Computed values

Q: What does DFT (r2SCAN) give for lanthanum monosilicide (LaSi) (space group P21/m)?
A: The cell volume is 103.5 Å³ and the number of atoms in the cell is 4.

Task: estimate the r2SCAN+D3 result for hafnium nitride iodide (HfNI) (space group R-3m).
Answer: unit cell volume (hexagonal axes) 371.7 Å³ and number of formula units Z 6

Task: estimate the SCAN result for aluminum oxide (Al2O3) (space group R3m).
Answer: conventional cell volume (hexagonal axes, Z = 3) 134.6 Å³ and volume per atom 8.971 Å³

Task: estimate the DFT-PBE result for Ti2NbVSi8 (titanium niobium vanadium silicide) (space group Pmm2).
Answer: volume of the unit cell 170.6 Å³, number of formula units Z 1 and volume per atom 14.22 Å³

Q: What does DFT-PBEsol give for rock-salt scandium arsenide (space group Fm-3m)?
A: The unit cell volume (Z = 4) is 158.4 Å³ and the volume per atom is 19.80 Å³.

Q: What does DFT-PBEsol give for Sc3RuC4 (scandium ruthenium carbide) (space group Immm)?
A: The volume of the unit cell (16 atoms) is 179.7 Å³ and the volume per atom is 11.23 Å³.

Q: What does DFT (r2SCAN) give for Li2PaTaO6 (lithium protactinium tantalum oxide) (space group P21/c)?
A: The unit cell volume (Z = 2) is 238.0 Å³.

Q: What does rev-vdW-DF2 give for Hf2SSe3 (space group Pm)?
A: The unit cell volume is 145.0 Å³ and the number of formula units Z is 1.

Q: What does DFT (r2SCAN) give for magnesium indium sulfide (MgIn2S4) (space group Fd-3m)?
A: The unit-cell volume (56 atoms) is 1261 Å³.

Task: estimate the DFT (LDA) result for bcc palladium.
Answer: unit cell volume 28.54 Å³, number of atoms in the cell 2 and volume per atom 14.27 Å³

Q: What does DFT (r2SCAN) give for NaNpOsO6 (space group P-31c)?
A: The volume of the unit cell is 248.0 Å³, the number of atoms in the cell is 18 and the volume per atom is 13.78 Å³.

Task: estimate the DFT-PBEsol result for Sr2ZrPbO6 (space group Pmm2).
Answer: volume of the conventional unit cell 147.3 Å³ and number of formula units Z 1

Q: What does hybrid DFT (HSE06) give for BaAl2AgSi (barium aluminum silver silicide) (space group I4mm)?
A: The unit cell volume (Z = 2) is 221.8 Å³.

Q: What does r2SCAN+rVV10 give for RbSbBrF3 (space group P-1)?
A: The unit-cell volume is 258.5 Å³, the number of formula units Z is 2 and the volume per atom is 21.54 Å³.

Task: estimate the DFT-PBEsol result for the Ir-Pt-Pd-Al compound Ir3PtPd3Al (space group C2/c).
Answer: conventional cell volume (Z = 4) 455.1 Å³

Task: estimate the r2SCAN+rVV10 result for K3AgO (potassium silver oxide) (space group Pm-3m).
Answer: unit cell volume (5 atoms) 144.6 Å³

Task: estimate the DFT (r2SCAN) result for the Rh-Ni compound Rh4Ni3 (space group Cm).
Answer: unit cell volume (14 atoms) 176.5 Å³ and volume per atom 12.60 Å³

Task: estimate the DFT-PBE result for ErFeSi (erbium iron silicide) (space group P4/nmm).
Answer: unit-cell volume (Z = 2) 103.6 Å³

Q: What does PBE+D3(BJ)+U give for Hg4Se3S (space group P-43m)?
A: The unit-cell volume is 228.9 Å³ and the number of formula units Z is 1.

Task: estimate the DFT (LDA) result for Mg8S3Se5 (space group R3m).
Answer: conventional cell volume (hexagonal axes, 48 atoms) 1178 Å³

Task: estimate the DFT (r2SCAN) result for Ag2InAlTe4 (silver indium aluminum telluride) (space group I-4).
Answer: conventional cell volume (16 atoms) 518.2 Å³

Task: estimate the SevenNet-l3i5 (machine-learned potential) result for RbRuO3 (rubidium ruthenium oxide) (space group R-3m).
Answer: unit cell volume (hexagonal axes, Z = 6) 473.6 Å³

Q: What does AM05 give for rock-salt tin monoselenide (space group Fm-3m)?
A: The unit cell volume (Z = 4) is 210.9 Å³.

Task: estimate the DFT-PBEsol result for K2EuSiSe5 (space group P21/c).
Answer: cell volume 987.1 Å³ and number of formula units Z 4